Computed values

With r²SCAN+rVV10, we obtain for La2YMgN (P4/mmm, tetragonal) an unscreened Drude plasma frequency ħω_p of 3.46 eV, a minimum Drude plasma frequency over polarization directions of 3.13 eV, a first (lowest) plasmon energy of 10.94 eV, a −ε_1/ε_2 at 633 nm of 0.11, a solar energy absorption of an opaque layer of 47 % and a T_vis of a 10 nm film of 30 %.

Calculations on Ca3Al2Sn2 (Immm, orthorhombic) with r2SCAN yield an unscreened Drude plasma frequency ħω_p of 2.59 eV, a minimum Drude plasma frequency over polarization directions of 1.13 eV, a first (lowest) plasmon energy of 12.43 eV, a solar energy absorption of an opaque layer of 56 %, a T_vis of a 10 nm film of 23 % and a width of the hyperbolic region of 0.48 eV.

Calculations on La3Pt8Sn (R3m, rhombohedral) with r2SCAN yield an unscreened Drude plasma frequency ħω_p of 2.68 eV, a minimum Drude plasma frequency over polarization directions of 2.33 eV, a first (lowest) plasmon energy of 12.53 eV, a solar energy absorption of an opaque layer of 44 %, a T_vis of a 10 nm film of 18 % and a width of the hyperbolic region of 0.00 eV.

With r²SCAN+rVV10, we obtain for La2Te5 (Cmcm) an unscreened Drude plasma frequency ħω_p of 5.38 eV, a minimum Drude plasma frequency over polarization directions of 0.08 eV, a first (lowest) plasmon energy of 15.52 eV, a solar energy absorption of an opaque layer of 47 % and a width of the hyperbolic region of 1.67 eV.